- Ni3S (C2/m), at 10 GPa: PET-OMAD-S (machine-learned potential) cell volume per atom 10.8 A^3/atom
- Te5 Zr1 (#63), under biaxial strain of -2% in the (001) plane: r²SCAN+D3(BJ) cell volume per atom 32.7 A^3/atom